{"formula": "4H-SiC", "sg": "P63mc", "case": "Bi substituting for Si (site 2 of 2), 1 in 16", "xc": "r2SCAN+D4", "ΔE_sub [eV]": 6.97}
{"formula": "vanadium(IV) selenide", "case": "vanadium-site Al (Al(V)) in a sheet, biaxial ε_∥ = +1.6%, doping level 1 in 12", "xc": "GGA-PBEsol", "remark": "not the ground state", "ΔE_sub [eV]": 0.73}
{"formula": "β-Si3N4", "sg": "P63/m", "case": "Ge substituting for N (site 2 of 2), 1 in 16", "xc": "GGA-PBE", "ΔE_sub [eV]": 7.53}
{"formula": "tantalum niobium nitride (TaNb2N3)", "sg": "#8", "case": "N-site C (C(N)) (next to 3 Nb and 3 Ta), on 1 of 18 sublattice sites", "xc": "vdW-DF-C09", "remark": "doubtful: it includes the strain energy of another functional's geometry", "ΔE_sub [eV]": 2.32}
{"formula": "SnSi7", "sg": "P3m1", "case": "In substituting for Si (site 1 of 7), 1 in 28", "xc": "WC", "remark": "doubtful: it includes the strain energy of another functional's geometry", "ΔE_sub [eV]": 0.92}
{"formula": "yttrium scandium indium nitride (YScIn2N4)", "sg": "#166", "case": "N-site C (C(N)) (next to 3 In and 3 Sc), on 1 of 16 sublattice sites", "xc": "GGA-PBE", "ΔE_sub [eV]": 3.13}
{"formula": "GeO8Si3", "sg": "#10", "case": "Si-site Al (Al(Si)) (site 1 of 2), on 1 of 12 sublattice sites", "xc": "GGA-PBEsol", "ΔE_sub [eV]": 0.87}
{"formula": "GeN2OSi", "sg": "#8", "case": "O-site F (F(O)) (next to 2 Ge), on 1 of 6 sublattice sites", "xc": "WC", "remark": "doubtful: it includes the strain energy of another functional's geometry", "ΔE_sub [eV]": 1.49}
{"formula": "NaSn2 intermetallic", "sg": "#12", "case": "Sn-site Ge (Ge(Sn)) (site 2 of 5), on 1 of 16 sublattice sites", "xc": "r²SCAN", "remark": "doubtful: it includes the strain energy of another functional's geometry", "ΔE_sub [eV]": 0.26}
{"formula": "Th5Bi3 intermetallic", "sg": "#193", "case": "Th-site Sr (Sr(Th)) (8-fold site), on 1 of 20 sublattice sites", "xc": "GGA-PBEsol", "ΔE_sub [eV]": 0.15}
{"formula": "MoNbS2Se2", "sg": "#156", "case": "S-site As (As(S)) (next to 3 Mo), -0.8% biaxial strain in the (0001) plane, 1/8 doping", "xc": "PBE+D3(BJ)", "ΔE_sub [eV]": 1.86}
{"formula": "indium gallium phosphide (In2GaP3)", "sg": "#156", "case": "In-site Cd (Cd(In)) (site 2 of 2), on 1 of 8 sublattice sites", "xc": "LDA", "ΔE_sub [eV]": 0.98}
{"formula": "Pd5Ni intermetallic", "sg": "#164", "case": "Pd-site Li (Li(Pd)) (site 1 of 3), on 1 of 20 sublattice sites", "xc": "PET-OMat-S (machine-learned potential)", "ΔE_sub [eV]": -1.20}
{"formula": "indium gallium scandium nitride (InGaSc2N4)", "sg": "#156", "case": "Ga-site Sn (Sn(Ga)), on 1 of 4 sublattice sites", "xc": "PET-OMAD-S (machine-learned potential)", "ΔE_sub [eV]": 0.76}
{"formula": "wurtzite CdS", "sg": "P63mc", "case": "Ga substituting for Cd, 1 in 18", "xc": "GGA-PBEsol", "ΔE_sub [eV]": 0.74}
{"formula": "V2H", "sg": "C2/m", "case": "Cr substituting for V, 1 in 24", "xc": "SevenNet-l3i5 (machine-learned potential)", "ΔE_sub [eV]": 0.07}
{"formula": "α-aluminium oxide", "case": "O-site H (H(O)), on 1 of 24 sublattice sites", "xc": "MACE-MPA-0 (machine-learned potential)", "ΔE_sub [eV]": 6.06}
{"formula": "CGeSi3", "sg": "#1", "case": "C-site O (O(C)) (next to 3 Ge and 1 Si), on 1 of 6 sublattice sites", "xc": "GGA-PBEsol", "ΔE_sub [eV]": -2.92}
{"formula": "Cd2SSe", "sg": "#6", "case": "Se-site P (P(Se)) (site 2 of 4), on 1 of 8 sublattice sites", "xc": "r²SCAN", "remark": "doubtful: it includes the strain energy of another functional's geometry", "ΔE_sub [eV]": 2.38}
{"formula": "Ba2ZrTiO6", "sg": "P4mm", "case": "Ta substituting for Ti, 1 in 4", "xc": "PET-OMat-S (machine-learned potential)", "ΔE_sub [eV]": 0.17}
{"formula": "rhodium platinum oxide (RhPtO4)", "sg": "#65", "case": "Pt-site Bi (Bi(Pt)), on 1 of 4 sublattice sites", "xc": "GGA-PBE", "ΔE_sub [eV]": -0.66}
{"formula": "Ta2PdS6", "sg": "C2/m", "case": "P substituting for S (site 1 of 3), 1 in 18", "xc": "PET-OMat-S (machine-learned potential)", "remark": "doubtful: it includes the strain energy of another functional's geometry", "ΔE_sub [eV]": 1.70}
{"formula": "CN5Ti6", "sg": "#2", "case": "N-site B (B(N)) (site 1 of 3), on 1 of 10 sublattice sites", "xc": "LDA", "remark": "doubtful: it includes the strain energy of another functional's geometry", "ΔE_sub [eV]": 3.81}
{"formula": "gamma-germanium(IV) nitride", "sg": "#227", "case": "N-site Se (Se(N)), on 1 of 16 sublattice sites", "xc": "r²SCAN", "remark": "doubtful: it includes the strain energy of another functional's geometry", "ΔE_sub [eV]": 4.25}
{"formula": "ringwoodite (dimagnesium silicate)", "case": "Si-site In (In(Si)), on 1 of 4 sublattice sites", "xc": "SevenNet-0 (machine-learned potential)", "ΔE_sub [eV]": 5.69}
{"formula": "indium aluminum phosphide (InAl2P3)", "sg": "#156", "case": "Al-site Sn (Sn(Al)) (site 1 of 2), on 1 of 8 sublattice sites", "xc": "TPSS", "remark": "doubtful: it includes the strain energy of another functional's geometry", "ΔE_sub [eV]": 1.96}
{"formula": "cadmium zinc oxide (CdZn2O3)", "sg": "#156", "case": "Zn-site Li (Li(Zn)) (site 3 of 4), on 1 of 12 sublattice sites", "xc": "GGA-PBE", "ΔE_sub [eV]": 0.56}
{"formula": "BiSbSeTe2", "sg": "#1", "case": "Bi-site Ge (Ge(Bi)) (next to 1 Se and 5 Te), on 1 of 6 sublattice sites", "xc": "PBE+D3", "remark": "doubtful: it includes the strain energy of another functional's geometry", "ΔE_sub [eV]": 0.52}
{"formula": "Ge7Si", "sg": "#146", "case": "Si-site In (In(Si)), on 1 of 4 sublattice sites", "xc": "AM05", "remark": "doubtful: it includes the strain energy of another functional's geometry", "ΔE_sub [eV]": -0.08}
{"formula": "Pt2CuAl intermetallic", "sg": "#123", "case": "Al-site Ge (Ge(Al)), on 1 of 8 sublattice sites", "xc": "PET-OMAD-S (machine-learned potential)", "ΔE_sub [eV]": 1.53}
{"formula": "hafnium zirconium selenide (Hf3ZrSe8)", "sg": "#10", "case": "Se-site S (S(Se)) (site 2 of 4), on 1 of 16 sublattice sites", "xc": "rev-vdW-DF2", "ΔE_sub [eV]": -0.56}
{"formula": "Al2NP", "sg": "#21", "case": "P-site Se (Se(P)), +0.8% biaxial strain in the (110) plane (indexed on the ordered cell), 1 in 8", "xc": "r²SCAN", "ΔE_sub [eV]": -0.40}